First-principles data

Calculations on rhombohedral CaGa₂As₂(11-20) covered by fcc Au(110) with r2SCAN+rVV10 with HSE06 band edges (remark: this method failed a lab check: a barrier's change between two metals on one substrate) yield an electron injection barrier of 0.77 eV and a hole injection barrier of -0.37 eV. Calculations on orthorhombic MoO₃(100) covered by rutile IrO₂(100) with r2SCAN+rVV10 with HSE06 band edges (remark: this method failed a lab check: a barrier's change between two metals on one substrate) yield an electron injection barrier of 0.762 eV and a hole injection barrier of 2.44 eV. Calculations on orthorhombic Ba₂ZnSb₂(010) covered by WC-type MoP(10-10) with r2SCAN+rVV10 with HSE06 band edges (remark: this method failed a lab check: a barrier's change between two metals on one substrate) yield an electron injection barrier of 0.36 eV and a hole injection barrier of 0.25 eV. With r2SCAN with hybrid band edges, we obtain for amorphous Zn0.6Sc0.4O1.2 on SiGe3 (remark: a learned potential made the glass; this method failed its lab check) a conduction band offset Ec(Zn₀.₆Sc₀.₄O₁.₂) − Ec(SiGe₃) of 1.097 eV and a valence band offset Ev(SiGe₃) − Ev(Zn₀.₆Sc₀.₄O₁.₂) of 2.464 eV. Calculations on cubic ZnSe(100) covered by C15 PrMg₂(100) with r2SCAN+rVV10 with HSE06 band edges (remark: this method failed a lab check: a barrier's change between two metals on one substrate; 4f levels left out) yield an electron injection barrier of 0.66 eV and a hole injection barrier of 1.68 eV. With r2SCAN+rVV10 with HSE06 band edges, we obtain for HfO₂(111) (baddeleyite type) covered by Pd(001) an electron injection barrier of 2.40 eV. With r2SCAN with HSE06 band edges, we obtain for α-FeSi2 on Si(001), with segregated In (remark: this method failed its lab check) an electron injection barrier of 0.71 eV and a hole injection barrier of 0.41 eV. Calculations on c-BN(001) covered by ZrPt₃ with r2SCAN with HSE06 band edges (remark: this method failed its lab check) yield an electron injection barrier of 3.76 eV and a hole injection barrier of 2.02 eV. Calculations on Pm-3m LaMg(100) on Ibam SiS2(010) with r2SCAN+rVV10 with HSE06 band edges (remark: this method failed a lab check: a barrier's change between two metals on one substrate) yield an electron injection barrier of 2.11 eV and a hole injection barrier of 1.76 eV. Calculations on rock-salt MgO(100) covered by cubic CoGa(110) with r2SCAN+rVV10 with HSE06 band edges (remark: this method failed a lab check: a barrier's change between two metals on one substrate) yield an electron injection barrier of 3.85 eV and a hole injection barrier of 2.84 eV. Calculations on Eu on AlGaAs2(110) with r2SCAN with HSE06 band edges (remark: this method failed a lab check: a barrier's change between two contacts on one III–V crystal; this method failed a lab check: a barrier's change between two nitrides or other such compounds on Si or Ge) yield an electron injection barrier of 0.66 eV and a hole injection barrier of 1.07 eV. Calculations on I41/amd Mo2N(101) on Pmc21 ScAlN2(100) [wurtzite (11-20)] with r2SCAN+rVV10 with HSE06 band edges (remark: this method failed a lab check: a barrier's change between two metals on one substrate) yield an electron injection barrier of 1.73 eV and a hole injection barrier of 2.48 eV. Calculations on CdTe(110) covered by VPt₂ with r2SCAN with HSE06 band edges (remark: this method failed its lab check) yield an electron injection barrier of -0.01 eV and a hole injection barrier of 1.25 eV. With r2SCAN+rVV10 with HSE06 band edges, we obtain for Fm-3m Cu(100) on I41/amd In2S3(001) (remark: this method failed a lab check: a barrier's change between two metals on one substrate) an electron injection barrier of -0.155 eV and a hole injection barrier of 2.09 eV. With r2SCAN with HSE06 band edges, we obtain for diamond(111) covered by Rh (remark: this method failed its lab check) an electron injection barrier of 4.28 eV and a hole injection barrier of 1.01 eV. Calculations on 4H-SiC(000-1) covered by YZn₃ with r2SCAN with HSE06 band edges (remark: this method failed its lab check) yield an electron injection barrier of 2.04 eV and a hole injection barrier of 1.09 eV. With r2SCAN with HSE06 band edges, we obtain for Ge(100) covered by Zr an electron injection barrier of 0.29 eV and a hole injection barrier of 0.37 eV. With r2SCAN+rVV10 with HSE06 band edges, we obtain for orthorhombic Sr₂Ge(010) covered by cubic Ir(111) (remark: this method failed a lab check: a barrier's change between two metals on one substrate) an electron injection barrier of -0.06 eV and a hole injection barrier of 0.85 eV. Calculations on cubic CaS(100) covered by hexagonal Mg(0001) with r2SCAN+rVV10 with HSE06 band edges (remark: this method failed a lab check: a barrier's change between two metals on one substrate) yield an electron injection barrier of 0.786 eV and a hole injection barrier of 2.61 eV. Calculations on Ge(111) covered by MgPd with r2SCAN with HSE06 band edges (remark: this method failed its lab check) yield an electron injection barrier of 0.66 eV and a hole injection barrier of 0.00 eV. With r2SCAN with HSE06 band edges, we obtain for Dy on 4H-SiC(000-1) (remark: this method failed its lab check; 4f levels left out) an electron injection barrier of 2.19 eV and a hole injection barrier of 0.94 eV. Calculations on cubic SrZrO₃(110) covered by β-W(110) with r2SCAN+rVV10 with HSE06 band edges (remark: this method failed a lab check: a barrier's change between two metals on one substrate) yield an electron injection barrier of 1.14 eV and a hole injection barrier of 3.71 eV. Calculations on InP(110) covered by La₃In with r2SCAN with HSE06 band edges (remark: this method failed its lab check) yield an electron injection barrier of 0.28 eV and a hole injection barrier of 1.05 eV. Calculations on CdZnTe₂(001) covered by V₃Rh with r2SCAN with HSE06 band edges (remark: this method failed its lab check) yield an electron injection barrier of 1.01 eV and a hole injection barrier of 0.47 eV. Calculations on hexagonal MgTe(10-10) covered by bcc W(110), fit 3 with r2SCAN+rVV10 with HSE06 band edges (remark: this method failed a lab check: a barrier's change between two metals on one substrate) yield an electron injection barrier of 1.65 eV and a hole injection barrier of 1.46 eV. Calculations on Cu(111) on Sr-ended SrZrO3(101) (orthorhombic perovskite structure) with r2SCAN+rVV10 with HSE06 band edges yield an electron injection barrier of 1.87 eV. With r2SCAN+rVV10 with HSE06 band edges, we obtain for Sr(111) on SrF2(110) (fluorite structure) an electron injection barrier of 1.15 eV. Calculations on Pm-3m NiAl(110) on F-43m CdS(110) with r2SCAN+rVV10 with HSE06 band edges (remark: this method failed a lab check: a barrier's change between two metals on one substrate) yield an electron injection barrier of -0.20 eV and a hole injection barrier of 2.31 eV. With r2SCAN+rVV10 with HSE06 band edges, we obtain for rhombohedral BiAlO₃(11-20) covered by fcc Au(111) (remark: this method failed a lab check: a barrier's change between two metals on one substrate) an electron injection barrier of 1.25 eV and a hole injection barrier of 2.43 eV. With r2SCAN+rVV10 with HSE06 band edges, we obtain for tetragonal AgAlSe₂(101) covered by monoclinic TaSb₂(001) (remark: this method failed a lab check: a barrier's change between two metals on one substrate) an electron injection barrier of 0.74 eV and a hole injection barrier of 1.57 eV. With r2SCAN+rVV10 with HSE06 band edges, we obtain for Hf-ended orthorhombic perovskite-type SrHfO₃(101) covered by TiN(001) an electron injection barrier of 1.65 eV. With r2SCAN+rVV10 with HSE06 band edges, we obtain for hexagonal TlInS₂(0001) covered by fcc Pt(111) (remark: this method failed a lab check: a barrier's change between two metals on one substrate) an electron injection barrier of 0.216 eV and a hole injection barrier of 0.567 eV.